Simulation summary

According to r2SCAN meta-GGA, Pb5Zr4TiO15 (Cm) has an elastic constant C11 of 170 GPa, an elastic constant C12 of 71.4 GPa, an elastic constant C13 of 100 GPa, an elastic constant C22 of 232 GPa, an elastic constant C23 of 98.8 GPa and an elastic constant C33 of 203 GPa. At the r2SCAN meta-GGA level, Co4Si3 (R-3, no. 148) shows an enthalpy of formation of -0.4 eV/atom. At the r2SCAN meta-GGA level, RuAsP (P2/m, no. 10) (T/K = 600) shows a lattice thermal conductivity κ_L of an individual 100 nm crystallite along the a axis of 8.8 W m-1 K-1, a lattice thermal conductivity κ_L of an individual 100 nm crystallite along the b axis of 9.9 W m-1 K-1 and a lattice thermal conductivity along the c axis within a single 100 nm grain of 9.2 W m-1 K-1. According to DFT (PBEsol), RbLaO2 (R-3m) has an orientationally averaged effective hole mass (harmonic average) of 1.248 m_e. At the HSE06 hybrid DFT level, Y2ScAlN4 (C2/m, no. 12) (+1% uniaxial deformation along [010]) shows a calculated bandgap of 1.3 eV. At the rigid-ion Morse (force field) level, SnGeO4 (Cmmm, no. 65) (1/1 superlattice) shows an isotropic shear modulus μ (Hill approximation) of 136.7 GPa, a polycrystalline Young's modulus (Hill) of 346.2 GPa, a VRH Poisson's ratio of 0.267, a longitudinal wave speed c_L in a polycrystal of 8.040 km s⁻¹, a S-wave velocity of the polycrystalline material of 4.535 km s⁻¹ and an elastic-constant Debye temperature T_D of 683.0 K. According to r2SCAN meta-GGA, As2S2O9 (P21/c, no. 14) has a crystal density of 3.10 g cm⁻³, an energy relative to competing phases of -1 meV atom⁻¹ and a cohesive energy of 4.13 eV/atom. According to WC, MnFe5PtCo (Amm2, no. 38) (at 2.5 GPa) has a calculated bandgap of 0.0 eV. According to r2SCAN meta-GGA, SrCaMgZn (F-43m, no. 216) has an average Bader charge of Sr of 1.17 e, an average Bader charge of Ca of 1.23 e, an average Bader charge of Mg of -0.87 e and an average Bader charge of Zn of -1.53 e. According to r2SCAN meta-GGA, Y5In2O2 (Imma, no. 74) has a bulk modulus B_0 of 74 GPa. According to r2SCAN meta-GGA, BaSi4O9 (P-6c2) has a net spin moment of 0.0 Bohr magnetons per atom. At the r2SCAN+rVV10 and r2SCAN level, InTe (P-6m2, no. 187) shows an elastic constant C11 of 56.6 GPa, an elastic constant C12 of 18.8 GPa, an elastic constant C13 of 10.7 GPa, an elastic constant C33 of 27.5 GPa and an elastic constant C44 of 9.4 GPa. According to r2SCAN meta-GGA, NiAs-type VP (P63/mmc) has a resistivity × MFP, worst axis of 31.4 ×10⁻¹⁶ Ω m². At the r2SCAN meta-GGA level, VWRh6 (P-6m2, no. 187) shows an elastic constant C11 of 504 GPa, an elastic constant C12 of 187 GPa, an elastic constant C13 of 181 GPa, an elastic constant C33 of 564 GPa and an elastic constant C44 of 123 GPa. At the r2SCANh level, CuNbO3 (C2/m, no. 12) shows an ε_s of 17. At the r2SCAN+rVV10 level, amorphous Si77N18C5 (2.630 g/cc) (remark: a learned potential made the glass; this method failed its lab check; its conductivities tend to be low) shows an AF thermal conductivity at 600 K of 0.923 W m-1 K-1.